Computed values

| compound | symmetry | case | measured | functional | remark | result |
|---|---|---|---|---|---|---|
| ordered CsK0.5Na0.5S | Ibam | - | - | r2SCAN+rVV10 shifted to the HSE06 gap | - | refractive index at long wavelengths 1.90; electronic permittivity 3.62; refractive index at 589 nm 1.98; birefringence at long wavelengths 0.028; birefringence at 589 nm 0.030; Abbe number 16 |
| ZnGeAs2 | R3m | - | ZnGeAs2 (I-42d): thermal conductivity = 0.11 W/(cm K) (300 K); ZnGeAs2 (chalcopyrite, I-42d): thermal conductivity = 0.114 W/(cm K) | PET-MAD-S 1.6 (machine-learned potential) | metallic, and in good metals electrons carry most of the heat; the lattice part leaves out scattering by electrons, so may be too high | mean lattice thermal conductivity at 300 K 18.52 W/(m K); lattice thermal conductivity across the c axis at 300 K 21.20 W/(m K); lattice thermal conductivity along the c axis at 300 K 13.14 W/(m K); mean lattice thermal conductivity at 300 K with a single isotope of each element 19.15 W/(m K) |
| YPdZn4 | Cmcm | - | - | DFT (r2SCAN) | - | mean Bader basin volume (Y) 15.9 Å³; mean Bader basin volume (Pd) 20.5 Å³; mean Bader basin volume (Zn) 16.9 Å³ |
| Fe2NiPt | P4/mmm | - | - | SevenNet-0 (machine-learned potential) | - | formation energy -0.1 eV/atom |
| CsK5I6 | C2/m | - | - | r2SCAN+rVV10 | - | mean Bader basin volume (Cs) 40.1 Å³; mean Bader basin volume (K) 23.4 Å³; mean Bader basin volume (I) 63.6 Å³ |
| LaBi5O9 | Cm | holes | - | r2SCAN with spin–orbit coupling | The undoped crystal's own electrons and holes change the coefficient by 10 μV/K or more up to 10¹⁸ per cm³ at 900 K, and the second set's often at heavier doping and lower temperature too. Those values hang on the gap, and on giving electrons and holes the same relaxation time. r2SCAN usually makes a gap too narrow. HSE06 gives these bands a gap of 2.06 eV | Seebeck coefficient at 600 K (doping 1e+18 per cm³) 730 μV/K; Seebeck coefficient at 600 K (doping 1e+19 per cm³) 532 μV/K; Seebeck coefficient at 600 K (doping 1e+20 per cm³) 332 μV/K; Seebeck coefficient at 600 K (doping 1e+21 per cm³) 123 μV/K |
| Ti2Nb6Rh | C2/m | - | - | DFT (r2SCAN) | - | unscreened plasma energy of free electrons 4.12 eV; least unscreened plasma energy over polarisations 3.89 eV; lowest plasmon 20.27 eV; plasmonic quality −ε1/ε2 at 633 nm 0.30; sunlight absorbed by an opaque piece 31 %; daylight through a 10 nm film 16 % |
| V2HfTa2C5 | R3m | neutral v_C center (next to 6 Ta), pure-element reservoirs, 40-atom supercell | - | DFT (r2SCAN) | - | formation energy 0.8 eV |
| SrMoS3 | Pm-3m | - | - | DFT (r2SCAN) | - | density of states within about 0.2 eV of the Fermi level 0.504 states/eV per atom |
| BaPd2Si4 | I4/mmm | - | - | DFT (r2SCAN) | - | interband ε2 (0.5 eV) 80; interband ε2 (0.75 eV) 47; interband ε2 (1 eV) 33; interband ε2 (1.25 eV) 20; interband ε2 (1.5 eV) 23; interband ε2 (2 eV) 13 |
| CsCdRuBr6 | C2 | - | - | r2SCAN+rVV10 | - | other spins edge below the valence band top 0.33 eV; other spins edge above the conduction band bottom 1.15 eV |
| Li2CdSiO4 | Pmn21 | - | - | DFT (r2SCAN) | signs depend on the cell's orientation | second-harmonic coefficient (d33) -0.44 pm/V; second-harmonic coefficient (d31) -0.39 pm/V; second-harmonic coefficient (d32) 0.34 pm/V |